Cs$_2$SrPbF$_6$ [#7]
functional: r2SCAN meta-GGA
cell volume: 435.6 Å³
number of formula units Z: 2
volume per atom: 21.78 Å³

LuYOsAg [#216]
functional: r2SCAN meta-GGA
unit cell volume: 328.5 Å³
number of atoms in the cell: 16

VMoPt$_4$ [#47]
functional: DFT (PBEsol)
unit cell volume: 87.19 Å³
number of formula units Z: 1
volume per atom: 14.53 Å³

wurtzite InP [#186]
functional: DFT (PBEsol)
unit cell volume: 101.5 Å³
number of atoms in the cell: 4